First-principles data

MACE-MPA-0 (machine-learned potential) predicts that monoclinic PdPtTi2 (Pm) (remark: doubtful) has a cell volume V of 62.37 Å³ and a number of atoms in the cell of 4.
DFT (PBEsol) predicts that Na2HgSe2 (I4/mmm) has a cell volume V (10 atoms) of 290.9 Å³ and a volume per atom of 29.09 Å³.
r2SCAN+SOC predicts that orthorhombic Zr3SiN (Cmcm) has a cell volume V (20 atoms) of 332.2 Å³.
PET-OMat-S+D3(BJ) (machine-learned potential) gives cubic Ba2ZrPdO6 (Fm-3m) a cell volume V (40 atoms) of 554.7 Å³.
DFT (r2SCAN) predicts that tetragonal Nb4VGe3 (I4/mcm) has a cell volume V of 517.4 Å³, a number of formula units Z of 4 and a volume per atom of 16.17 Å³.
DFT (PBEsol) gives stannite Cu2ZnSiTe4 (I-42m) a cell volume V (Z = 2) of 415.3 Å³ and a volume per atom of 25.96 Å³.
SCAN gives tetragonal VPt4Ge3 (I4/mmm) (remark: doubtful) a cell volume V (Z = 2) of 242.1 Å³.
Stillinger-Weber (force field) gives orthorhombic ordered HgSe0.25Te0.75 (Fmm2) a cell volume V (32 atoms) of 1032 Å³.